Crystal; Symmetry; Theory; Result
RaAgPoF; P4/nmm, tetragonal; N12; mean atomic volume 27 Å^3/atom
cesium yttrium plutonium sulfide Cs3Y3PuS8; R-3m, rhombohedral; r2SCAN+rVV10; "hole effective mass in the ab plane 1.5 mₑ; c-axis hole effective mass 10 mₑ"